Simulation summary

* Mg3NiO4 in Pm-3m, cubic, temperature: 300, grain: 20: Boltzmann equation in PBEsol mean relative phonon linewidth at 300 K (BTE, PBEsol) 0.80 %, relative contribution of phonon coherences to the lattice thermal conductivity at 300 K (BTE, PBEsol) 1.00 %